Calculated properties

| compound | symmetry | system | theory | remark | result |
|---|---|---|---|---|---|
| monoclinic Sr$_{3}$ScP$_{3}$ | P2$_{1}$/c | Mn-for-Sc substitution (Mn$_{Sc}$) | r2SCAN+rVV10 with HSE06 band edges | further charges may be stable | transition level above valence band (+2/+1) 0.36 eV; transition level below conduction band (+2/+1) 1.99 eV |
| orthorhombic ZnAlON | Pmc2$_{1}$ | Ni-for-Zn substitution (Ni$_{Zn}$) | DFT-HSE06 | - | transition level above valence band (+1/0) 0.45 eV; transition level below conduction band (+1/0) 2.99 eV; transition level above valence band (0/-1) 3.09 eV; transition level below conduction band (0/-1) 0.35 eV |
| rhombohedral Ca$_{2}$Pt$_{3}$O$_{8}$ | R$\bar{3}$m | Ca self-interstitial (Ca$_{i}$) | DFT-HSE06 | further charges may be stable | transition level above valence band (+2/0) 1.58 eV; transition level below conduction band (+2/0) 1.34 eV |
| CsMgH3 | R-3m | Mg vacancy, site 6c at 0 0 0.38 | DFT-HSE06 | - | transition level above valence band (+2/0) 1.76 eV; transition level below conduction band (+2/0) 1.92 eV; transition level above valence band (0/-2) 2.78 eV; transition level below conduction band (0/-2) 0.90 eV |
| tetragonal SrBe$_{2}$N$_{2}$ | I4/mcm | Be-site vacancy (V$_{Be}$) | DFT-HSE06 | - | transition level above valence band (+4/+3) 0.07 eV; transition level below conduction band (+4/+3) 3.00 eV; transition level above valence band (0/-1) 1.26 eV; transition level below conduction band (0/-1) 1.81 eV; transition level above valence band (-1/-2) 1.65 eV; transition level below conduction band (-1/-2) 1.41 eV |
| glassy Al$_{40}$O$_{60}$ (at.%) | - | Sn-for-Al substitution (Sn$_{Al}$), averaged over sites | DFT-r2SCAN | the same calculation in HSE06 failed its lab check; a learned potential made the glass | transition level above valence band (+1/0) 2.52 eV; transition level above valence band (0/-1) 2.19 eV; transition level above valence band (+1/-1) 2.36 eV |
| beta-Ga2O3 | C2/m | interstitial Ga | PBE0 | - | transition level above valence band (+3/+1) 3.96 eV |
| orthorhombic Ba$_{2}$Ge | Pnma | C-for-Ge substitution (C$_{Ge}$) | r2SCAN with HSE06 band edges | further charges may be stable | transition level above valence band (+2/+1) 0.03 eV; transition level below conduction band (+2/+1) 0.28 eV |